compound  symmetry  method  remark  result
Mg₄Ga₃B₆  Pmmm, no. 47  r2SCAN meta-GGA  -  volume of the unit cell 668.2 Å³; number of atoms in the cell 52
BiW₂Se₃SBr₂Cl  P1, no. 1  r2SCAN meta-GGA  -  conventional cell volume (40 atoms) 1062 Å³
Rb₂LaBiS₄  P2/m, no. 10  HSE06 hybrid DFT  -  unit cell volume (8 atoms) 237.9 Å³; volume per atom 29.74 Å³
Pt  P63/mmc  PET-MAD-S 1.6 (machine-learned potential)  -  unit-cell volume (4 atoms) 61.85 Å³
Lu₄O₄TeSe  P-3m1, no. 164  rev-vdW-DF2  -  conventional cell volume 170.5 Å³; number of atoms in the cell 10; volume per atom 17.05 Å³
Mn₂PI  P-6m2, no. 187  DFT (PBE)  not the ground state  unit cell volume (Z = 1) 80.13 Å³
FeCo₂PdNi₄  P-4m2, no. 115  EAM (force field)  -  conventional cell volume (8 atoms) 92.89 Å³
germanium oxide (GeO₂)  Pccn, no. 56  rigid-ion Morse (force field)  -  unit cell volume 406.6 Å³; number of formula units Z 8
Sc₂AlN₃  P-3m1, no. 164  PET-OMAD-S (machine-learned potential)  -  unit cell volume 61.17 Å³; number of formula units Z 1; volume per atom 10.20 Å³
Cs₂CdSe₂  Ibam, no. 72  r2SCAN meta-GGA  -  unit-cell volume 782.3 Å³; number of formula units Z 4
Sr₂Pd₂FeRuGe₄  C222, no. 21  DFT (PBEsol)  -  unit cell volume 370.1 Å³; number of formula units Z 2
Li₂CuCl₃  I4/mmm, no. 139  MACE-MPA-0 (machine-learned potential)  -  cell volume V 205.6 Å³; number of formula units Z 2
HfVGe  P4/nmm, no. 129  PET-OMat-S (machine-learned potential)  -  cell volume V (Z = 2) 99.86 Å³; volume per atom 16.64 Å³
bromine chloride (BrCl)  Cmcm, no. 63  r²SCAN+D4  -  unit-cell volume 234.2 Å³; number of formula units Z 4
Sr₂InVO₆  Fm-3m, no. 225  r2SCAN meta-GGA  -  volume of the conventional unit cell 506.9 Å³; number of formula units Z 4
Cu₂AgZn  Pm, no. 6  DFT-LDA  -  unit cell volume 50.88 Å³; number of atoms in the cell 4